According to HSE06, elpasolite InAgCs₂Cl₆ has a unit cell volume (Z = 4) of 1191 Å³. According to r²SCAN, Sc5Ni4Ru (P4/mmm) has a unit-cell volume of 157.5 Å³ and a number of atoms in the cell of 10. At the PBE+rVV10L level, tetrataenite (FeNi) shows a unit cell volume (Z = 1) of 22.37 Å³ and a volume per atom of 11.19 Å³. At the HSE06 level, monoclinic SrSiNb₂O₈ (C2/m) shows a conventional cell volume of 349.5 Å³ and a number of formula units Z of 2. According to PBE, PdNiSi2 (P21/m) has a conventional cell volume (Z = 2) of 109.5 Å³ and a volume per atom of 13.69 Å³. At the r²SCAN+U+rVV10 level, WSeF2 (P2/m) shows a unit cell volume (8 atoms) of 179.7 Å³. According to r²SCAN, orthorhombic ScCdCsSe₃ (Cmcm) has a conventional cell volume (Z = 4) of 721.0 Å³. At the PBEsol level, tetragonal Mo₂W₂Si₅Ge₃ (I4mm) shows a unit cell volume of 333.4 Å³ and a number of formula units Z of 2. According to MACE-MPA-0 (machine-learned potential), hexagonal AlTa₆SiC₄ (P-6m2) has a unit cell volume of 155.2 Å³, a number of atoms in the cell of 12 and a volume per atom of 12.93 Å³. According to PBEsol, trigonal ZrSi₂CGe₂ (P3m1) has a volume of the conventional unit cell of 97.88 Å³ and a number of atoms in the cell of 6. At the r²SCAN level, Sc4BiTe3 (I4/mmm) shows a unit cell volume (Z = 2) of 416.0 Å³. At the r²SCAN level, cubic Zn₆Si₅O₁₆ (I-43m) shows a unit-cell volume of 703.6 Å³ and a number of atoms in the cell of 54. According to r²SCAN, triclinic Ca₂SrTeO₆ (P-1) has a cell volume V of 270.0 Å³ and a number of atoms in the cell of 20. According to r²SCAN, cubic MgCaGe (F-43m) has a unit-cell volume (Z = 4) of 308.9 Å³ and a volume per atom of 25.74 Å³. According to HSE06, trigonal InBaO₆I (P312) has a unit cell volume (Z = 1) of 144.7 Å³ and a volume per atom of 16.07 Å³. According to PBEsol, FeNi2 (P-3m1) has a conventional cell volume of 31.87 Å³ and a number of formula units Z of 1. At the PBEsol level, trigonal NbTiZrN₃ (P3m1) shows a cell volume V (6 atoms) of 63.13 Å³ and a volume per atom of 10.52 Å³. According to r²SCAN, orthorhombic FeTi₂B₂ (Cmmm) has a unit cell volume of 104.2 Å³, a number of atoms in the cell of 10 and a volume per atom of 10.42 Å³. At the r²SCAN level, hexagonal WSi₂N₄ (P6₃/mmc) shows a unit cell volume of 146.4 Å³ and a number of formula units Z of 2. At the PET-OMAD-S (machine-learned potential) level, hexagonal CdO (P6₃/m) shows a cell volume (Z = 6) of 233.5 Å³ and a volume per atom of 19.45 Å³. According to r²SCAN, tetragonal Al₄Ga₂LuGd (P4/mmm) has a volume of the conventional unit cell (8 atoms) of 148.2 Å³. At the PBEsol level, monoclinic NbAlSc₂O₇ (Cm) shows a volume of the conventional unit cell of 285.7 Å³ and a number of formula units Z of 2. At the PBEsol level, rock-salt GaN (Fm-3m) shows a volume of the conventional unit cell (8 atoms) of 75.30 Å³. According to PBEsol, tetragonal Ga₂InP₃ (I-4m2) has a unit cell volume (12 atoms) of 261.3 Å³. According to r²SCAN+rVV10, rhombohedral GaCdSbTe (R3m) has a unit cell volume (hexagonal axes) of 376.0 Å³, a number of formula units Z of 3 and a volume per atom of 31.33 Å³. At the MACE-MPA-0 (machine-learned potential) level, NiAs-type NiBi (P63/mmc) shows a unit cell volume of 79.76 Å³ and a number of atoms in the cell of 4. According to r²SCAN, orthorhombic SnPt₂O₆ (Pnnm) has a unit cell volume of 201.8 Å³ and a number of atoms in the cell of 18. According to optB86b-vdW, tetragonal Zn₂ZrTi (P4/mmm) has a volume of the unit cell of 66.63 Å³, a number of formula units Z of 1 and a volume per atom of 16.66 Å³. At the MACE-MPA-0+D3(BJ) (machine-learned potential) level, rhombohedral ordered ZnS₀.₅Se₀.₅ (R3m) shows a unit cell volume (hexagonal axes, 12 atoms) of 253.5 Å³. According to HSE06, Pb7Ni8SnI8O48 (C2) has a volume of the unit cell of 1912 Å³, a number of atoms in the cell of 144 and a volume per atom of 13.28 Å³. According to PBE+U, orthorhombic SbCoO₃ (Pnma) has a unit-cell volume (20 atoms) of 234.2 Å³. According to LDA, tetragonal CrV₇ (I4/mmm) has a unit cell volume of 196.6 Å³, a number of formula units Z of 2 and a volume per atom of 12.29 Å³.